[r²SCAN] Ag2IrWO6 [P-1]: volume = 14.5 Å3/atom
[PET-OMAD-S (machine-learned potential)] AuCu5 [Pmmn]: volume = 12.3 Å3/atom